DFT results

P63/mcm Ti5Si3(10-10) on P63/mmc Ru2B3(10-10)
functional: r²SCAN+rVV10
work per unit area to separate the interface into two free surfaces: 5.20 J/m2
minimum distance across the interface d$_{min}$: 2.13 Å
contact potential: -1.32 eV

orthorhombic Cu$_{2}$CdSnSeTe$_{3}$ (Ama2)
functional: DFT-r2SCAN
volume: 28.8 A^3/atom

MgAl$_{2}$O$_{4}$ spinel (Fd$\bar{3}$m), Mg monovacancy
functional: DFT-HSE06
(1-/2-) thermodynamic transition level above the valence band edge: 1.91 eV
(1-/2-) thermodynamic transition level below the conduction band edge: 5.27 eV

monoclinic YFeO$_{3}$ (C2/m)
functional: r²SCAN+U shifted to the HSE06 gap
n(589 nm) at 27° from c: 2.10
589 nm refractive index along an indicatrix axis inclined at 51° to a: 2.11
index of refraction at 589 nm along a principal axis tilted 8° from b: 2.15

tetragonal BaMnS$_{2}$ (P4/nmm)
functional: r²SCAN+rVV10
mean Bader basin volume V$_{Bader}$ of Ba: 27.0 Å^3
mean Bader basin volume V$_{Bader}$ of Mn: 11.7 Å^3
mean Bader basin volume V$_{Bader}$ of S: 29.6 Å^3

a-SiO$_{2}$/mostly crystalline HfO$_{2}$ interface with a 75/25 P/In mixed-oxide layer
functional: DFT-r2SCAN
remark: a learned potential made the glass
threshold voltage shift: -0.354 V
additional thickness: 3.529 Å
formation energy E$_{f}$ per cation (crystalline oxide reference): -0.632 eV

tetragonal NbCoSi (P4/nmm)
functional: DFT-r2SCAN
free-carrier plasma energy without interband screening: 2.75 eV
minimum Drude plasma frequency over polarization directions: 2.47 eV
first (lowest) plasmon energy: 20.93 eV
percentage of solar radiation absorbed by an opaque slab: 43 %
luminous transmittance of a 10 nm thick film: 22 %
energy width ΔE of the hyperbolic window: 0.00 eV

orthorhombic Na$_{5}$AlO$_{4}$ (Pmmn)
functional: DFT-r2SCAN
formation energy from the elements: -1.98 eV/atom

Ra2BiCmO6 (C2/m)
functional: DFT-r2SCAN
electron density-of-states effective mass: 0.28 m_0
effective DOS N$_{c}$ (T = 300 K): 3.7e+18 per cm³
E(next same-spin CB) − E(lowest CB): 0.22 eV
valence-band hole effective mass: 1.2 m_0
m*$_{DOS}$,h: 3.3 m_0
valence-band effective DOS at 300 K: 1.5e+20 per cm³

orthorhombic Rb$_{2}$Pd$_{3}$Se$_{4}$ (Fddd), substitutional Ba on the Rb site, at the defect's most favorable μ limit
functional: r²SCAN+rVV10 with HSE06 band edges
remark: further charges may be stable
energy of defect formation with the Fermi level at the gap centre: 0.64 eV

orthorhombic MoS$_{3}$ (Imma), ε$_{biax}$ = +2% in the (001) plane
functional: CHGNet 0.3.0 (machine-learned potential)
volume: 19.4 A^3/atom

orthorhombic IrSbS (Pca2$_{1}$), 300 K
functional: DFT-r2SCAN
median mean free path of heat carriers: 110 nm
median v$_{g}$ (heat carriers): 2.7 km s⁻¹
median phonon lifetime (heat-carrying modes): 42 ps

Cu3Au-type PdCu$_{3}$
functional: DFT-r2SCAN
pressure coefficient dω/dp of the highest optical phonon: 3.5 cm-1/GPa
Gruneisen parameter of the highest phonon mode: 2.41
minimum mode Grüneisen parameter for frequencies at or above 50 cm-1: 2.1
incompressibility: 169 GPa

tetragonal MgCdHg$_{2}$Se$_{4}$ (I$\bar{4}$2m), +1.6% strain along the [100] axis, no transverse cell relaxation
functional: PET-OMAD-S+D3(BJ) (machine-learned potential)
min. optical phonon freq. at Γ (imag. as negative): 17.27 cm-1

orthorhombic FeGaGe (Fddd)
functional: r²SCAN+DMFT at 600 K with a fixed double counting
proportion of states on the magnetic ions at the poorer edge of the DMFT band gap, defined as 0 if the gap is absent or set by a broad band: 0.00 %
site-averaged persistent magnetic moment μ_Fe in DMFT: 0.90 Bohr magnetons

monoclinic Hf$_{2}$CuAs (P2$_{1}$/m)
functional: DFT-r2SCAN
single-crystal elastic constant C44: 130 GPa
single-crystal elastic constant C55: 79.1 GPa
single-crystal elastic constant C66: 94.2 GPa
single-crystal elastic constant C15: -6.2 GPa
single-crystal elastic constant C25: 7.8 GPa
single-crystal elastic constant C35: -14.1 GPa

rock-salt CoO, ε$_{biax}$ = +0.8% in the (110) plane
functional: DFT-PBEsol
remark: not the ground state
crystal density: 6.946 g/cm3
mean distance to the closest neighbouring atom: 2.067 Å
shortest Co nearest-neighbour distance: 2.067 Å
longest center-to-vertex distance in the Co coordination polyhedron: 2.096 Å
strain component in the direction normal to (110): -1.988 %
measured: unstrained CoO (Fm-3m): density = 6.46 g/cm³

orthorhombic Ca$_{3}$PdN (Pmma)
functional: DFT-r2SCAN
plasma frequency: 2.71 eV
root mean square (RMS) electron velocity on the Fermi surface: 4.72 ×10⁵ m/s
electrical resistivity times electron MFP: 34.1 ×10⁻¹⁶ Ω m²
minimum plasma frequency: 1.56 eV
plasma frequency along the direction where it is highest: 3.23 eV
resistivity × MFP along the best axis: 22.9 ×10⁻¹⁶ Ω m²

Sr2Bi2O2Se3 (C2/m), holes
functional: HSE06+SOC
thermopower S with 1e+18 carriers/cm³ at 600 K: 548 uV/K
thermopower S with 1e+19 carriers/cm³ at 600 K: 353 uV/K
thermopower S with 1e+20 carriers/cm³ at 600 K: 185 uV/K
thermopower S with 1e+21 carriers/cm³ at 600 K: 64 uV/K

rhombohedral Zr$_{2}$TlC (R$\bar{3}$m)
functional: DFT-r2SCAN
formation energy from the elements: -0.74 eV/atom

alpha-LiSiON
functional: DFT-HSE06
calculated smallest valence-to-conduction band separation at the same k-point: 7.20 eV

monoclinic In$_{2}$Ti$_{2}$O$_{7}$ (C2/m), ε$_{biax}$ = -2% in the (001) plane
functional: CAM-B3LYP+SOC
volume: 13.4 A^3/atom

orthorhombic ScHfZr$_{4}$ (Immm)
functional: DFT-r2SCAN
N(E$_{F}$) with SOC: 0.50 per eV per atom
cohesive energy with SOC: 5.43 eV/atom

rhombohedral Ba$_{4}$LuRe$_{2}$O$_{12}$ (R$\bar{3}$m)
functional: DFT-r2SCAN
N(E$_{F}$) with SOC: 0.34 per eV per atom